- Fm-3m CaF2 (110) grown on C2/m AlNbO4 (20-1), fit 2: r2SCAN+rVV10 work of separation 0.460 J/m², shortest distance across 2.16 Å, interface dipole -1.63 eV
- wurtzite GaSb (No. 186), holes in the valence band: r2SCAN + SOC (remark: The undoped crystal's own electrons and holes change the coefficient by 10 μV/K or more up to 10¹⁹ per cm³ at 600 K and up to 10¹⁹ at 900 K, and the second set's often at heavier doping and lower temperature too. Those values, of which some even have their sign reversed, hang on the gap, and on giving electrons and holes the same relaxation time. r2SCAN usually makes a gap too narrow. HSE06 gives these bands a gap of 0.50 eV) highest power factor over relaxation time (300 K) 2.8 ×10¹⁰ W/(m K² s), highest power factor over relaxation time (600 K) 9.1 ×10¹⁰ W/(m K² s), highest power factor over relaxation time (900 K) 17 ×10¹⁰ W/(m K² s)
- HoCuS2 (Pnma), Zr on Ho's site: r2SCAN with HSE06 band edges (remark: further charges may be stable) emission width at 300 K (hole capture at charge 0) 0.28 eV
- monoclinic NiAsO2 (No. 13), (100) slab, outermost layer a half-occupied layer of As, subsurface O: r²SCAN surface energy 0.4 J/m²
- trigonal KTlS (potassium thallium sulfide) (No. 156): DFT-LDA volume 29 Å³ per atom
- hexagonal Ta2Co12P7 (tantalum cobalt phosphide) (No. 174): r²SCAN bulk modulus 247 GPa
- orthorhombic K2CdO2 (potassium cadmium oxide) (No. 60): r²SCAN rms displacement along one axis at 298 K (K) 0.140 Å, rms displacement along one axis at 298 K (Cd) 0.110 Å, rms displacement along one axis at 298 K (O) 0.123 Å
- cubic SnO2 (No. 205), holes in the valence band: HSE06 + SOC highest power factor over relaxation time (300 K) 51 ×10¹⁰ W/(m K² s), highest power factor over relaxation time (600 K) 66 ×10¹⁰ W/(m K² s), highest power factor over relaxation time (900 K) 68 ×10¹⁰ W/(m K² s)
- tetragonal Er2Mg2Ru intermetallic (No. 139): r²SCAN permittivity at 633 nm (ε1) -6.6, permittivity at 633 nm (ε2) 20
- rhombohedral Ba2MgB6O12 (No. 148): r²SCAN shear modulus 34.9 GPa, Young's modulus 89.3 GPa, Poisson ratio 0.28, density 3.84 g/cm³, hydrostatic bulk modulus 62.2 GPa, universal anisotropy index 3.8
- hexagonal Co2Ag2GaSb (cobalt silver gallium antimonide) (No. 187): GGA-PBEsol density of states within about 0.2 eV of the Fermi level 0.822 states/eV per atom
- rhombohedral YMgAg4Al2 intermetallic (No. 166): r²SCAN colour CIELAB (L*) 77, colour CIELAB (a*) 10, colour CIELAB (b*) 2, colour CIELAB (C*) 10
- orthorhombic Sc2GaAl2 intermetallic (No. 38): r²SCAN electrons per atom (filled shells, Al 3p) 2.3, band centre from the Fermi level (filled shells, Al 3p) -2.83 eV
- Fe0.68Zr0.14B0.18 amorphous alloy: r²SCAN (remark: a learned potential made the glass) harmonic heat capacity (500 K) 0.449 J/(g K), harmonic heat capacity (600 K) 0.456 J/(g K)
- tetragonal CrMoO4 (chromium molybdenum oxide) (No. 109): r2SCAN+U field gradient Vzz (Cr) 1.45 ×10²¹ V/m², field gradient's asymmetry (Cr) 0.27, quadrupole coupling size (Cr) 5.26 MHz, highest NQR line (Cr) 2.66 MHz, field gradient Vzz (Mo) 5.22 ×10²¹ V/m², field gradient's asymmetry (Mo) 0.33
- hexagonal BaCdGe (barium cadmium germanide) (No. 194): r²SCAN field gradient Vzz (Ba) -1.77 ×10²¹ V/m², field gradient's asymmetry (Ba) 0.00, quadrupole coupling size (Ba) 10.1 MHz, highest NQR line (Ba) 5.04 MHz, field gradient Vzz (Cd) 21.3 ×10²¹ V/m², field gradient's asymmetry (Cd) 0.00